Computed values

r²SCAN+U gives Sr2CoUO6 (space group #14) an OER overpotential of 0.53 V, a reaction free energy of the OH* → O* step of 1.76 eV, an OH adsorption free energy of 0.27 eV and an absolute deviation of the OH* → O* reaction free energy from 1.6 eV of 0.16 eV.